Crystal & Symmetry & Method & Remark & Result \\
\hline
Sr$_{2}$BiO$_{2}$(AsO$_{4}$) & Cmc2$_{1}$ & PBE & - & cell volume (40 atoms) 688.0 Å³ \\
Hf$_{2}$TeSe & P$\bar{6}$m2 & r2SCAN & doubtful & cell volume 84.25 Å³; number of atoms in the cell 4 \\
Ge$_{6}$SnSi$_{3}$C$_{6}$ & Pm & PBEsol & - & conventional cell volume (16 atoms) 224.1 Å³ \\
HgAuGaTe2I2 & P21 & r2SCAN+rVV10 & - & unit cell volume 491.1 Å³; number of atoms in the cell 14; volume per atom 35.08 Å³ \\
CsTh$_{2}$Se$_{6}$ & Immm & r2SCAN+rVV10 & - & unit cell volume (Z = 2) 551.2 Å³ \\
In$_{4}$AlPSb$_{4}$ & I$\bar{4}$m2 & PBEsol & - & cell volume V 629.8 Å³; number of formula units Z 2 \\
cinnabar (mercury sulfide) & P3$_{2}$21 & HSE06+D3 & - & cell volume 152.5 Å³; number of atoms in the cell 6; volume per atom 25.42 Å³ \\
LiLaBi$_{2}$O$_{7}$ & I$\bar{4}$m2 & PET-OMAD-S (machine-learned potential) & - & unit cell volume (22 atoms) 335.1 Å³; volume per atom 15.23 Å³ \\
CH$_{4}$N$_{2}$S (thiourea) & Pmc2$_{1}$ & rVV10 & - & unit cell volume (Z = 4) 341.7 Å³ \\
RhBO$_{3}$ & R$\bar{3}$c & r2SCAN & - & cell volume (hexagonal axes, Z = 6) 270.3 Å³ \\
Ag$_{2}$CrSi & P4/nmm & r2SCAN & - & unit cell volume 1172 Å³; number of formula units Z 20; volume per atom 14.65 Å³ \\
SnGeSi$_{6}$ & P3m1 & PBE & - & volume of the unit cell (8 atoms) 179.9 Å³ \\
Hf$_{3}$Pt$_{5}$ & Pbam & HSE06 & - & unit-cell volume 279.1 Å³; number of formula units Z 2 \\
Ag3BiSe4 & Amm2 & PBEsol & - & unit-cell volume 404.9 Å³; number of atoms in the cell 16 \\
B2 CoFe & Pm$\bar{3}$m & revTPSS & - & volume of the unit cell (Z = 1) 22.13 Å³ \\
8H-zinc sulphide & - & HSE06 & - & volume of the conventional unit cell 319.5 Å³; number of formula units Z 8 \\
CaCu$_{2}$SiSe$_{4}$ & I$\bar{4}$2m & PBEsol & - & unit cell volume 360.9 Å³; number of atoms in the cell 16 \\
ScB$_{3}$N$_{4}$ & Cm & PBEsol & - & unit cell volume 135.6 Å³; number of formula units Z 2 \\
Sc$_{3}$Hf$_{2}$ZrFeTe$_{2}$ & Amm2 & MACE-MPA-0 (machine-learned potential) & - & unit cell volume (Z = 2) 385.8 Å³ \\
Li$_{4}$BiSe$_{2}$I$_{3}$ & R$\bar{3}$m & r2SCAN+D4 & - & conventional cell volume (hexagonal axes) 1524 Å³; number of atoms in the cell 60 \\
Ag3CdGa2Te6 & Pm & OFR2 & - & cell volume V 367.6 Å³; number of formula units Z 1; volume per atom 30.63 Å³ \\
Pd$_{2}$SO & Fmmm & PET-OMAD-S (machine-learned potential) & - & volume of the conventional unit cell 482.1 Å³; number of formula units Z 8 \\
In$_{2}$AsBi & I$\bar{4}$2d & PBEsol & - & cell volume 522.6 Å³; number of atoms in the cell 16 \\
LaTh3Zn2 & Fmm2 & PET-MAD-S 1.6 (machine-learned potential) & - & unit cell volume (24 atoms) 653.3 Å³; volume per atom 27.22 Å³ \\
Ba3S2Te & P-3m1 & PET-OMAD-S+D3(BJ) (machine-learned potential) & - & conventional cell volume (6 atoms) 201.3 Å³ \\
HfPt8 & C2/m & r2SCAN & - & cell volume V (18 atoms) 281.8 Å³ \\
L1₁-ordered CuPt & - & PBE & - & unit cell volume (hexagonal axes, 6 atoms) 84.06 Å³; volume per atom 14.01 Å³ \\
W & Pm-3n & PBEsol & - & unit cell volume (8 atoms) 127.4 Å³ \\
Sc2GeSe & P4/mmm & r2SCAN+rVV10 & - & unit cell volume (4 atoms) 81.80 Å³; volume per atom 20.45 Å³ \\
YScS$_{3}$ & Pnma & r2SCAN & - & unit cell volume (20 atoms) 426.0 Å³ \\
SrRhAl$_{4}$Si$_{2}$ & P4/mmm & r2SCAN & - & volume of the unit cell (8 atoms) 150.3 Å³; volume per atom 18.79 Å³ \\
Li2Sr2Ge3 & Cmcm & r2SCAN & - & unit-cell volume (Z = 4) 654.9 Å³ \\